Task: estimate the r2SCAN+rVV10 result for trigonal Zn2P2Se6 (P-31c).
Answer: holes' distance to the next band at their edge 0.00 eV, electrons' least distance to the next band, among the states near their edge 0.32 eV, holes' least distance to the next band, among the states near their edge 0.00 eV, distance from the electrons' edge to the other spin's 0.00 eV, distance from the holes' edge to the other spin's 0.00 eV and mean hole mass within the layers 0.47 mₑ

Q: What does r2SCAN give for trigonal CaZnAsI (P-3m1)?
A: The holes' distance to the next band at their edge is 0.00 eV, the electrons' least distance to the next band, among the states near their edge is 1.05 eV, the holes' least distance to the next band, among the states near their edge is 0.00 eV and the mean hole mass within the layers in r2SCAN is 0.49 mₑ.

Task: estimate the r2SCAN+rVV10 result for rhombohedral ZnIn2S4 (R3m).
Answer: holes' distance to the next band at their edge 0.00 eV, electrons' least distance to the next band, among the states near their edge 1.41 eV, holes' least distance to the next band, among the states near their edge 0.00 eV and mean electron mass within the layers 0.20 mₑ